DFT results

Compound & Space group & Method & Result \\
\hline
Co3CrO8 & C2/m & r²SCAN+U+rVV10 & site moments (Cr) 1.67 μB \\
Mn₂CoB₂ & P4/mbm & r2SCAN & site moments (Mn) 2.78 μB; site moments (Co) 1.66 μB; site moments (B) -0.14 μB \\
Fr₂CuMnS₄ & Fddd & r²SCAN+rVV10 & site moments (Cu) -0.09 μB; site moments (Mn) 2.10 μB; site moments (S) -0.04 μB \\
KAmNb₆Cl₁₈ & R3 & r²SCAN+rVV10 & site moments (Am) 6.01 μB \\
Na2SrUF8 & I-4m2 & r²SCAN+U & site moments (U) 1.70 μB \\
ThPa2O6 & P-3m1 & r2SCAN & site moments (Th) 0.04 μB; site moments (Pa) 0.68 μB \\
MgVNi₁₄ & P4/mmm & r2SCAN & site moments (V) -0.59 μB \\
KIn₂PuCl₆ & C2 & r²SCAN+U & site moments (Pu) 4.71 μB \\